Calculated properties

CoPdNi2 [P3m1, #156] by MACE-MPA-0 (machine-learned potential) => volume of the unit cell 49.00 Å³, number of atoms in the cell 4
V3IrPt2 [C2/m] by r²SCAN => unit cell volume 166.4 Å³, number of formula units Z 2
Mn(NH2)2 [C2/c] by r2SCAN+rVV10 => conventional cell volume 249.5 Å³, number of formula units Z 4, volume per atom 8.910 Å³
Ca3SnPb2Hg3O6Cl6 [Cm, #8] by r²SCAN => cell volume V 869.3 Å³, number of atoms in the cell 42
RbKAuAs [P21/m, #11] by BEEF-vdW => conventional cell volume (8 atoms) 269.4 Å³, volume per atom 33.68 Å³
B2NP [R3m, #160] by PET-OMAD-S (machine-learned potential) => unit-cell volume (hexagonal axes) 104.1 Å³, number of formula units Z 3
EuBr2 [P4/n, #85] by r2SCAN+rVV10 => unit cell volume 916.5 Å³, number of formula units Z 10
NaLiCu2S2 [Imm2, #44] by r²SCAN => unit-cell volume 393.5 Å³, number of formula units Z 4
Li2MgHg [Fm-3m, #225] by PET-MAD-S 1.6 (machine-learned potential) => unit cell volume 280.9 Å³, number of formula units Z 4
Ni3PdC [Pm-3m, #221] by r²SCAN => unit cell volume 53.50 Å³, number of formula units Z 1
Pt7Al [Fm-3m] by r²SCAN => unit-cell volume 481.7 Å³, number of atoms in the cell 32, volume per atom 15.05 Å³
Sn2AgAu3In2Bi2 [P3m1, #156] by PET-MAD-S 1.6 (machine-learned potential) => volume of the conventional unit cell 280.7 Å³, number of formula units Z 1, volume per atom 28.07 Å³
V5Mo2 [I4/mmm] by OFR2 => unit cell volume (14 atoms) 191.9 Å³
BaPtGe3 [I4mm, #107] by r²SCAN => unit cell volume 216.6 Å³, number of atoms in the cell 10
Hg5S2Se2Te [I-4m2, #119] by Stillinger-Weber (force field) => unit cell volume (20 atoms) 557.3 Å³
CsTh6Al7Si11 [P-6m2, #187] by r²SCAN => volume of the unit cell (25 atoms) 558.2 Å³, volume per atom 22.33 Å³